{"formula": "Nb2CP2", "sg": "C2/m", "xc": "rVV10", "unit cell volume [Å³]": 144.2, "number of atoms in the cell": 10}
{"formula": "ZrPtSb", "sg": "F-43m", "xc": "DFT-PBE", "unit cell volume [Å³]": 269.5, "number of formula units Z": 4}
{"formula": "RbTe2O6", "sg": "Fd-3m", "xc": "DFT-r2SCAN", "unit cell volume (72 atoms) [Å³]": 1125}
{"formula": "Tl3MnBr5 (thallium manganese bromide)", "sg": "C2/m", "xc": "r2SCAN+U+rVV10", "unit cell volume (Z = 4) [Å³]": 1080}
{"formula": "ZrHfS3O", "sg": "Pm", "xc": "MACE-MPA-0 (machine-learned potential)", "unit cell volume [Å³]": 118.5, "number of atoms in the cell": 6}
{"formula": "MoCr2C", "sg": "Cmcm", "xc": "DFT-PBEsol", "unit cell volume (Z = 4) [Å³]": 165.2}
{"formula": "antifluorite Rb2Se", "sg": "Fm-3m", "xc": "r2SCAN+rVV10", "unit cell volume (Z = 4) [Å³]": 508.1}
{"formula": "TaSb2BiO10", "sg": "Amm2", "xc": "DFT-PBEsol", "unit cell volume [Å³]": 482.5, "number of formula units Z": 2}
{"formula": "Gd4C2I5", "sg": "Immm", "xc": "DFT-r2SCAN", "unit cell volume [Å³]": 688.6, "number of atoms in the cell": 22}
{"formula": "MoWSe4", "sg": "P-6m2", "xc": "rVV10", "unit cell volume (6 atoms) [Å³]": 128.1}
{"formula": "CsK2Rb2F5 (cesium potassium rubidium fluoride)", "sg": "C2/m", "xc": "PET-OMat-S (machine-learned potential)", "unit cell volume [Å³]": 461.9, "number of formula units Z": 2}
{"formula": "Ga2NP", "sg": "Pmn21", "xc": "PET-OMAD-S (machine-learned potential)", "unit cell volume (8 atoms) [Å³]": 121.9}
{"formula": "ordered Mg0.5Zn0.5O", "sg": "P3m1", "xc": "SevenNet-l3i5+D3(BJ) (machine-learned potential)", "unit cell volume [Å³]": 48.13, "number of atoms in the cell": 4}
{"formula": "rock salt americium nitride", "xc": "DFT-r2SCAN", "unit cell volume (8 atoms) [Å³]": 125.2}
{"formula": "W-Pt-Cd compound WPt2Cd", "sg": "P4/mmm", "xc": "PET-OMat-S (machine-learned potential)", "unit cell volume [Å³]": 66.44, "number of formula units Z": 1, "volume per atom [Å³]": 16.61}
{"formula": "K2AlInTe4 (potassium aluminum indium telluride)", "sg": "I-42m", "xc": "PET-OMAD-S (machine-learned potential)", "unit cell volume [Å³]": 515.2, "number of formula units Z": 2}
{"formula": "Ti2Os3P2 (titanium osmium phosphide)", "sg": "R3m", "xc": "DFT-PBEsol", "unit cell volume (hexagonal axes) [Å³]": 300.3, "number of atoms in the cell": 21}
{"formula": "cubic BaPbO3", "sg": "Pm-3m", "xc": "AM05", "unit cell volume [Å³]": 78.20, "number of formula units Z": 1, "volume per atom [Å³]": 15.64}
{"formula": "RbMnCrF6 (rubidium manganese chromium fluoride)", "sg": "Imma", "xc": "DFT-PBE", "unit cell volume [Å³]": 591.8, "number of atoms in the cell": 36}
{"formula": "Nd-Ni-In compound NdNi4In", "sg": "F-43m", "xc": "DFT-r2SCAN", "unit cell volume (Z = 4) [Å³]": 354.5, "volume per atom [Å³]": 14.77}
{"formula": "cesium hexafluoroiodate(V)", "sg": "R-3", "xc": "DFT-PBEsol", "unit cell volume (hexagonal axes) [Å³]": 471.3, "number of atoms in the cell": 24}
{"formula": "cubic gallium antimonide", "xc": "PBE+D4", "unit cell volume (Z = 4) [Å³]": 228.1, "volume per atom [Å³]": 28.51}
{"formula": "Ta-Ag compound Ta5Ag3", "sg": "C2/m", "xc": "DFT-r2SCAN", "unit cell volume (16 atoms) [Å³]": 284.2, "volume per atom [Å³]": 17.77}
{"formula": "Sc-Hf-Pd compound ScHfPd2", "sg": "Fm-3m", "xc": "DFT-r2SCAN", "unit cell volume [Å³]": 288.3, "number of atoms in the cell": 16}
{"formula": "Ni6BSn2", "sg": "Fm-3m", "xc": "AM05", "unit cell volume (36 atoms) [Å³]": 424.9, "volume per atom [Å³]": 11.80}
{"formula": "TaNbZr2Se6Te2", "sg": "P3m1", "xc": "r2SCAN+rVV10", "unit cell volume (24 atoms) [Å³]": 600.3}
{"formula": "corundum-type titanium(III) oxide", "xc": "DFT-PBEsol", "unit cell volume (hexagonal axes, Z = 6) [Å³]": 305.1}
{"formula": "NaAg3Ti2Se6 (sodium silver titanium selenide)", "sg": "P1", "xc": "r2SCAN+rVV10", "unit cell volume (12 atoms) [Å³]": 258.7}
{"formula": "Ga3AsSb2", "sg": "I-4m2", "xc": "DFT-r2SCAN", "unit cell volume (Z = 2) [Å³]": 320.9}
{"formula": "TiTaCuC (titanium tantalum copper carbide)", "sg": "R3m", "xc": "TM", "unit cell volume (hexagonal axes, 12 atoms) [Å³]": 159.1}
{"formula": "Mg-Pt-Rh-Cu compound Mg2PtRhCu4", "sg": "I4/mmm", "xc": "DFT-HSE06", "unit cell volume [Å³]": 218.4, "number of atoms in the cell": 16}
{"formula": "InBi2S4Cl", "sg": "C2/m", "xc": "DFT-PBEsol", "unit cell volume [Å³]": 363.0, "number of formula units Z": 2}